Simulation summary

At the a dielectric-dependent hybrid + SOC level, the AgNbO3/BiSc0.75Al0.25O3 heterojunction on a (001) AgNbO3 substrate shows a hole barrier from the first layer into the second of -0.0449 eV, a calculated first layer's gap of 2.26 eV and a calculated second layer's gap of 3.36 eV. At the a dielectric-dependent hybrid + SOC level, the KNbO3/K0.5Na0.5Ta0.5Sb0.5O3 heterojunction on a (001) K0.5Na0.5Ta0.5Sb0.5O3 substrate shows a hole barrier from the first layer into the second of 0.623 eV, a calculated first layer's gap of 2.968 eV and a calculated second layer's gap of 5.494 eV. According to a dielectric-dependent hybrid + SOC, the β-Al0.25In0.5Ga1.25O3/β-Ga1.75In0.25O3 heterojunction on a (010) β-Al0.25In0.5Ga1.25O3 substrate (remark: this method failed a lab check: barrier for holes) has a hole barrier from the first layer into the second of 0.103 eV. According to HSE06 + SOC, the In0.4375Al0.5625As0.0625P0.9375/In0.0625Al0.875Ga0.0625As heterojunction on a (001) GaAs substrate has a hole barrier from the first layer into the second of -0.300 eV, a calculated first layer's gap of 2.147 eV and a calculated second layer's gap of 1.917 eV.